We ran r²SCAN on CuNiZrTe3 in No. 12 and found that its density of states at the Fermi energy including spin-orbit interaction is 0.39 per eV per atom.

We ran r²SCAN on Ca2PdGa3Al4 in No. 115 and found that its absorptive part of the interband relative permittivity at 3 eV is 21 and its absorptive part of the interband relative permittivity at 5 eV is 5.9.

We ran r2SCAN+rVV10 on Rb2LaYSe4 in No. 10 and found that its energy separation between the two highest valence bands is 0.00 eV.

When Sn3Zn2Te5 in R-3m is calculated with PET-OMat-S (machine-learned potential), the C44 is 13.17 GPa, the VRH Poisson's ratio is 0.392, the longitudinal sound speed in the polycrystalline material is 2.923 km/s, the polycrystalline shear wave velocity is 1.234 km/s and the Debye temperature derived from elastic moduli is 135.1 K.

When an Y atom occupying a Ba lattice site in Ba3P2Se8 in No. 14 (4e (0.08, 0.01, 0.15)) is calculated with r2SCAN+rVV10 with HSE06 band edges (remark: further charges may be stable), the E(+/-) - E_VBM is 1.72 eV and the E_CBM - E(+/-) is 0.32 eV.

We ran r²SCAN on Li2BaSiO4 in No. 185 and found that its ratio of bulk modulus to shear modulus is 1.97, its v_l is 5.83 km/s, its shear sound velocity is 3.21 km/s, its average sound velocity is 3.58 km/s, its Debye temperature T_D is 458 K and its theoretical minimum κ_L is 1.3 W/m-K.

When a Sr atom occupying an Y lattice site in YMnNi4 in No. 216 (1 of 4 replaced) is calculated with PBEsol+DMFT, the largest screened d-shell local moment in the paramagnetic phase is 3.874 Bohr magnetons and the maximum equal-time d-shell moment is 3.963 Bohr magnetons.

We ran r²SCAN on the (110) face of Ca5Pt4Au in No. 123 (Ca5Pt4Au termination above Ca5Pt4Au) and found that its work function is 3.1 eV.